First-principles data

r²SCAN+rVV10 with HSE06 band edges gives F-43m AlP(100) on C2/m AlNbO4(001) a VBM of AlP relative to AlNbO4 of 3.61 eV and a CBM of AlP relative to AlNbO4 of 0.761 eV. r²SCAN+rVV10 with HSE06 band edges gives F-43m GaAs(110) on P63/mmc AgAlO2(10-10) a VBM of GaAs relative to AgAlO2 of 1.96 eV and a CBM of GaAs relative to AgAlO2 of 0.39 eV. r²SCAN+rVV10 gives tetragonal InGaSb2(100) [zincblende (110)] grown on cubic InSb(110) (remark: not checked against measurements) a VBM of InGaSb2 relative to InSb of 0.07 eV and a CBM of InGaSb2 relative to InSb of 0.04 eV. r²SCAN+rVV10 with HSE06 band edges predicts that cubic NaCl(100) grown on defect chalcopyrite ZnAl2Te4(001), coincidence cell 3 has a VBM of NaCl relative to ZnAl2Te4 of -3.59 eV and a CBM of NaCl relative to ZnAl2Te4 of 0.898 eV. r²SCAN+rVV10 with HSE06 band edges gives cubic CdS(100) grown on tetragonal MgSiAs2(001), coincidence cell 2 (remark: not checked against measurements) a VBM of CdS relative to MgSiAs2 of -0.88 eV and a CBM of CdS relative to MgSiAs2 of -0.52 eV. r²SCAN+rVV10 with HSE06 band edges predicts that F-43m BAs(110) on C2/c GdNbO4(110) (remark: 4f levels left out) has a VBM of BAs relative to GdNbO4 of 2.43 eV and a CBM of BAs relative to GdNbO4 of -1.00 eV. r²SCAN+rVV10 with HSE06 band edges gives tetragonal ZnF2(110) grown on PbFCl-type LaSF(001) a VBM of ZnF2 relative to LaSF of -2.79 eV and a CBM of ZnF2 relative to LaSF of 1.01 eV. r²SCAN+rVV10 with HSE06 band edges predicts that cubic Li2Se(110) grown on tetragonal AgInS2(101) has a VBM of Li2Se relative to AgInS2 of -0.297 eV and a CBM of Li2Se relative to AgInS2 of 1.93 eV. r²SCAN+rVV10 with HSE06 band edges predicts that rosiaite-type PbSb2O6(11-20) grown on rhombohedral Al2O3(01-12), coincidence cell 2 has a VBM of PbSb2O6 relative to Al2O3 of 0.935 eV and a CBM of PbSb2O6 relative to Al2O3 of -4.05 eV. r²SCAN+rVV10 with HSE06 band edges gives tetragonal Bi2O2Se(103) grown on cubic GaP(110) a VBM of Bi2O2Se relative to GaP of -0.22 eV. r²SCAN+rVV10 with HSE06 band edges gives I-42d MgGeAs2(001) on P63/mmc InGaO3(11-20) a VBM of MgGeAs2 relative to InGaO3 of 2.62 eV and a CBM of MgGeAs2 relative to InGaO3 of 0.837 eV. r²SCAN+rVV10 with HSE06 band edges predicts that monoclinic Al2O3(100) grown on orthorhombic GeS(100) has a VBM of Al2O3 relative to GeS of -2.78 eV and a CBM of Al2O3 relative to GeS of 2.17 eV.